Formula & Space group & Theory & Remark & Result \\
\hline
rutile TiO$_2$ & P4$_2$/mnm, No. 136 & GFN1-xTB (tight binding) & - & cell volume 55.58 Å³; number of atoms in the cell 6; volume per atom 9.263 Å³ \\
NiFeOF$_3$ & P-42$_1$m, No. 113 & r2SCAN+U & - & volume of the conventional unit cell (Z = 4) 266.2 Å³; volume per atom 11.09 Å³ \\
VCrP & Pnma & DFT (r2SCAN) & - & volume of the conventional unit cell (12 atoms) 147.7 Å³; volume per atom 12.31 Å³ \\
HgBe$_2$Se$_3$ & Fdd2, No. 43 & r2SCAN+rVV10 & - & volume of the unit cell (Z = 16) 1957 Å³ \\
triclinic BiNbO$_4$ & - & hybrid DFT (HSE06) & - & unit-cell volume 331.2 Å³; number of formula units Z 4; volume per atom 13.80 Å³ \\
Fe$_2$RhPt & P4/mmm, No. 123 & DFT (r2SCAN) & - & unit cell volume (4 atoms) 54.16 Å³ \\
Hg$_2$MnNiF$_{10}$ & P2$_1$/c, No. 14 & PBE+U & - & unit cell volume 402.1 Å³; number of atoms in the cell 28 \\
Ta$_4$IrCu$_3$ & Pmmm, No. 47 & SG4 & - & unit cell volume 119.0 Å³; number of atoms in the cell 8; volume per atom 14.87 Å³ \\
ZrNi$_4$Cd & P6$_3$mc, No. 186 & DFT (r2SCAN) & - & cell volume 159.8 Å³; number of atoms in the cell 12 \\
SnSiSe3 & P-31m & r2SCAN+rVV10 & - & unit cell volume 255.6 Å³; number of formula units Z 2 \\
MgRhSb & F-43m, No. 216 & PET-OMat-S (machine-learned potential) & - & volume of the conventional unit cell 244.3 Å³; number of atoms in the cell 12 \\
Ta$_4$NbW$_5$ & P4/mmm, No. 123 & hybrid DFT (HSE06) & - & unit cell volume 167.2 Å³; number of formula units Z 1; volume per atom 16.72 Å³ \\
RhMo$_2$Te$_4$ & P-1, No. 2 & r2SCAN+rVV10 & - & unit cell volume 307.2 Å³; number of atoms in the cell 14 \\
Li2BaPH & Cmcm & DFT (r2SCAN) & - & cell volume (Z = 4) 355.8 Å³ \\
Mg$_3$HgS$_4$ & Cmmm, No. 65 & PBEsol+D3 & - & unit cell volume (16 atoms) 288.8 Å³ \\
β-NbPt$_3$ & - & r2SCAN+D3 & - & unit cell volume 246.9 Å³; number of atoms in the cell 16; volume per atom 15.43 Å³ \\
NaLaThRuAsO$_2$Te & P4/nmm, No. 129 & DFT (r2SCAN) & - & unit-cell volume 322.7 Å³; number of atoms in the cell 16 \\
TaRh2Al & P4/mmm & PET-MAD-S 1.6 (machine-learned potential) & - & conventional cell volume (Z = 1) 58.05 Å³ \\
SnAu & Pm-3m, No. 221 & hybrid DFT (HSE06) & - & cell volume (2 atoms) 43.69 Å³ \\
fluorite-type PbO$_2$ & - & r2SCAN+rVV10 & - & unit cell volume (12 atoms) 148.9 Å³ \\
Al$_4$B$_4$N$_4$AsP$_3$ & P-6m2, No. 187 & MACE-MPA-0+D3(BJ) (machine-learned potential) & doubtful: it relaxed to a cell whose proportions differ from the given one's by over 8% & unit cell volume (Z = 1) 209.7 Å³ \\
EuPd$_3$Se$_4$ & Pm-3n, No. 223 & DFT (r2SCAN) & - & cell volume 348.0 Å³; number of formula units Z 2 \\
V$_7$Rh & I4/mmm, No. 139 & DFT (PBEsol) & - & unit-cell volume (16 atoms) 206.5 Å³ \\
CaMg$_5$Cu$_2$ & Immm, No. 71 & r2SCAN+rVV10 & - & conventional cell volume 341.4 Å³; number of atoms in the cell 16 \\
In3AlP2Sb2 & Cm & OFR2 & - & volume of the unit cell 450.8 Å³; number of formula units Z 2; volume per atom 28.18 Å³ \\
Li$_2$SrTa$_2$S$_7$ & I4/mmm, No. 139 & MACE-MPA-0 (machine-learned potential) & - & unit cell volume 524.3 Å³; number of formula units Z 2; volume per atom 21.85 Å³ \\
K$_3$NaTe$_2$O$_8$ & P-3m1, No. 164 & LAK & - & volume of the unit cell 238.7 Å³; number of formula units Z 1 \\
MnP-type FeP & Pnma & DFT (PBEsol) & not the ground state & unit cell volume (8 atoms) 87.33 Å³; volume per atom 10.92 Å³ \\
Th$_4$CN$_3$ & Pm-3m, No. 221 & HSEsol & - & cell volume V 138.6 Å³; number of atoms in the cell 8 \\
NbRhPb & F-43m & DFT (PBEsol) & - & unit cell volume (Z = 4) 240.2 Å³ \\
GeS3 & I212121 & r2SCAN+rVV10 & - & conventional cell volume (Z = 4) 382.2 Å³ \\
IrPd8Au3Sb12 & P-31m & DFT (r2SCAN) & - & cell volume V (Z = 1) 511.0 Å³ \\